Computed values

Formula, Symmetry, Theory, Spontaneous magnetization [T], DOS spin polarization at E_F [%]
B₄MnVW₂, #25, r2SCAN meta-GGA, 0.41, 8
Sc8CoPd2, C2/m, r2SCAN meta-GGA, 0.009, -27
Ti5W, P-62m, r2SCAN meta-GGA, 0.11, 11
La4NiIn, P21/m, r2SCAN meta-GGA, 0.049, 6